Cs2P2S5O (space group Imm2) | MACE-MPA-0+D3(BJ) (machine-learned potential) | cell volume 587.2 Å³ | number of atoms in the cell 20
MgCdHg₂S₄ (space group I-42m) | r2SCAN0 | cell volume 394.3 Å³ | number of atoms in the cell 16
MgCuPBr (space group Pmm2) | PBE | cell volume 96.77 Å³ | number of formula units Z 1 | volume per atom 24.19 Å³
ZrI3 (space group P63/mcm) | r2SCAN+D4 | cell volume 313.6 Å³ | number of formula units Z 2
AlIn₃As₂Sb₂ (space group Fmm2) | PBE | cell volume 1009 Å³ | number of formula units Z 4
PdCuAl2 (space group Fm-3m) | PET-OMAD-S (machine-learned potential) | cell volume (16 atoms) 216.0 Å³ | volume per atom 13.50 Å³
Y₃Ta₇O₂₂ (space group P321) | HSE06 | cell volume 835.2 Å³ | number of atoms in the cell 64
CdNiSeTe (space group Cm) | PET-OMat-S (machine-learned potential) | cell volume (Z = 2) 211.4 Å³ | volume per atom 26.42 Å³
beta-Cu₃V₂O₈ | r2SCAN | cell volume 298.5 Å³ | number of atoms in the cell 26
ZnAl2SeTe3 (space group P1) | LDA | cell volume (Z = 1) 193.8 Å³ | volume per atom 27.69 Å³
ordered Cs₀.₇₅K₀.₂₅ (space group P6₃/mmc) | r2SCAN+rVV10 | cell volume 836.6 Å³ | number of atoms in the cell 8
KAt (space group Fm-3m) | PET-MAD-S 1.6 (machine-learned potential) | cell volume (Z = 4) 400.1 Å³
Au₈In₂SnPbSb₄ (space group Cmmm) | SG4 | cell volume 722.9 Å³ | number of atoms in the cell 32
Ta₃AgAu (space group I4mm) | PET-OMat-S (machine-learned potential) | cell volume 178.5 Å³ | number of formula units Z 2 | volume per atom 17.85 Å³
CdHgTe₂ (space group P-4m2) | PBEsol | cell volume 138.5 Å³ | number of formula units Z 1
C28H26N2Te2 (space group P-1) | r2SCAN+rVV10 | cell volume (Z = 1) 584.6 Å³ | volume per atom 10.08 Å³
TiVO₄ (space group Cmmm) | MACE-MPA-0 (machine-learned potential) | cell volume (12 atoms) 127.0 Å³
Ni5S4 (space group I-42m) | r2SCAN | cell volume (18 atoms) 259.7 Å³ | volume per atom 14.43 Å³
TaW2S6 (space group Cm) | optB88-vdW | cell volume (Z = 2) 337.3 Å³
rock-salt RbCl | MACE-MPA-0 (machine-learned potential) | cell volume 296.1 Å³ | number of atoms in the cell 8
Ga4GeSiTe2 (space group I-42m) | r2SCAN+rVV10 | cell volume 412.3 Å³ | number of atoms in the cell 16
UReO₆ (space group P4/mmm) | GAM | cell volume (8 atoms) 127.1 Å³
WMn4Al (space group F-43m) | MACE-MPA-0 (machine-learned potential) | cell volume 294.3 Å³ | number of formula units Z 4
Y3UO7 (space group Cmcm) | r2SCAN+U | cell volume (44 atoms) 621.3 Å³